DFT-r2SCAN predicts that HfScRu in Pmmm (+0.75% uniaxial strain along [010]) has a lattice parameter a of 4.554 angstrom, a unit-cell parameter b of 4.623 angstrom, a lattice constant c of 10.70 angstrom, a volumetric mass density of 9.566 g/cm3, an average nearest-neighbor distance ⟨d<sub>NN</sub>⟩ of 2.820 angstrom and a shortest Sc nearest-neighbour distance of 2.745 angstrom.

DFT-r2SCAN predicts that AmF<sub>12</sub>Zr<sub>2</sub> in C2/m has a distance between the nearest zirconium and fluorine atoms of 2.02 angstrom and a distance between the nearest americium and fluorine atoms of 2.24 angstrom.

DFT-r2SCAN predicts that NPtTi<sub>2</sub> in R-3m has a formation energy of -1.40 eV/atom.

r2SCAN shifted to the HSE06 gap + SOC predicts that AtCd<sub>2</sub>P in I-42d has a long-wavelength index of refraction of 2.70, an ε<sub>∞</sub> of 7.29, a 589 nm refractive index of 2.98, a birefringence Δn at long wavelengths of 0.048, an optical anisotropy Δn (589 nm) of 0.021 and an absorption threshold for vertical transitions at α = 1 μm⁻¹ of 1.24 eV.

r2SCAN + SOC gives H<sub>5</sub>K<sub>4</sub>O<sub>16</sub>PS<sub>3</sub> in P1 a VB spin splitting of 0.00 meV and a conduction band spin-splitting energy of 0.00 meV.

DFT-HSE06 gives the (01-11) surface of Dy2O3 in P-3m1 (ending in O over Dy, from the bulk band edges) (remark: 4f levels left out) a valence band maximum below the vacuum level of 6.39 eV.

DFT-HSE06 gives AsBrCu in R-3m a computed band gap E<sub>g</sub> of 0.06 eV.

DFT-r2SCAN predicts that BiCaI<sub>6</sub>K in P312 (biaxially strained by +1.6% in the (0001) plane) has a perpendicular strain ε<sub>⊥</sub> along the (0001) normal of -1.919 %.

B3LYP gives 1:2 ordered perovskite Ba<sub>3</sub>MgNb<sub>2</sub>O<sub>9</sub> (remark: of the electrons alone, at long wavelengths) a refractive index (RI) of 2.05 and a double refraction of 0.0312.

DFT-HSE06 predicts that NaSe in C2/m (on the lattice of NaS) has a computed band gap E<sub>g</sub> of 1.73 eV.

r2SCAN+rVV10 with HSE06 band edges gives rutile IrO<sub>2</sub>(100)/monoclinic ZnWO<sub>4</sub>(010) (remark: this method failed a lab check: a barrier's change between two metals on one substrate) a barrier height Φ<sub>Bn</sub> of 1.67 eV and a barrier height Φ<sub>Bp</sub> of 2.68 eV.

DFT-r2SCAN gives MnN in P-1 a 11 component of the elastic stiffness tensor in Voigt notation of 559 GPa, a 12 component of the elastic stiffness tensor in Voigt notation of 56.7 GPa, a 13 component of the elastic stiffness tensor in Voigt notation of 48.6 GPa, a 22 component of the elastic stiffness tensor in Voigt notation of 166 GPa, a 23 component of the elastic stiffness tensor in Voigt notation of 27.0 GPa and a 33 component of the elastic stiffness tensor in Voigt notation of 150 GPa.

DFT-r2SCAN predicts that Ag<sub>15</sub>Mg<sub>4</sub>Sn in P4/mmm has a V/N of 17.7 Å³ per atom.

DFT-r2SCAN gives NZn<sub>3</sub>Zr<sub>3</sub> in Fd-3m a C<sub>abs</sub>/V of a small sphere in water (400–700 nm) of 16 μm²/μm³ and a C<sub>abs</sub>/V of a small sphere in water (700–1350 nm) of 5.8 μm²/μm³.

DFT-r2SCAN gives AgPaS<sub>4</sub>Sc in Imma a mean atoms-in-molecules (AIM) basin volume for Ag of 23.2 Å^3, a mean atoms-in-molecules (AIM) basin volume for Sc of 10.2 Å^3, a mean atoms-in-molecules (AIM) basin volume for Pa of 20.2 Å^3 and a mean atoms-in-molecules (AIM) basin volume for S of 28.7 Å^3.

Experiment gives unstrained SiC (phase not stated) a band gap of 3.0 eV (indirect). HSEsol gives 27R-SiC in R3m (+1.6% biaxial strain in the (0001) plane, other dimensions held) a computed band gap E<sub>g</sub> of 2.78 eV.

r2SCAN+rVV10 predicts that AlFrS<sub>2</sub> in C2/c has a V<sub>zz</sub>(S) of -5.24 ×10²¹ V/m², an electric field gradient asymmetry η at the sulfur nucleus of 0.36, an abs(C<sub>Q</sub>) for S of 8.79 MHz and a highest nuclear quadrupole resonance frequency of sulfur of 4.49 MHz.

BEEF-vdW gives the (11-20) surface of LaPt4CuGa2 in R-3m (4.2 Å film) (remark: doubtful: it includes the strain energy of another functional's geometry) a surface formation energy of 1.13 J/m^2.

r2SCAN+rVV10 shifted to the HSE06 gap gives ordered Cs<sub>1.5</sub>Li<sub>0.5</sub>PuSe<sub>3</sub> in C2/m a long-wavelength index of refraction of 2.59, an ε<sub>∞</sub> of 6.69, a 589 nm refractive index of 2.46, a birefringence Δn at long wavelengths of 0.502, an optical anisotropy Δn (589 nm) of 0.100 and an absorption threshold for vertical transitions at α = 1 μm⁻¹ of 1.38 eV.

DFT-r2SCAN predicts that HoFe2Si2 in I4/mmm has a formation energy of -0.59 eV/atom.

DFT-r2SCAN predicts that CeIr3 in R-3m has a density of states at the Fermi energy of 0.76 per eV per atom.

HSE06 + SOC predicts that electrons in MgGeSe2 in P-3m1 has a maximum PF/τ at room temperature of 18 ×10¹⁰ W/(m K² s), a maximum PF/τ at 600 K of 69 ×10¹⁰ W/(m K² s) and a maximum PF/τ at 900 K of 130 ×10¹⁰ W/(m K² s).

DFT-r2SCAN predicts that F<sub>6</sub>K<sub>2</sub>LiZn in Fm-3m has a mean atoms-in-molecules (AIM) basin volume for K of 17.0 Å^3, a mean atoms-in-molecules (AIM) basin volume for Li of 3.0 Å^3, a mean atoms-in-molecules (AIM) basin volume for Zn of 7.3 Å^3 and a mean atoms-in-molecules (AIM) basin volume for F of 13.5 Å^3.

r2SCAN+D4 predicts that Ge<sub>3</sub>Te<sub>4</sub> in R-3m has an area-normalized exfoliation energy of 18.85 meV Å⁻².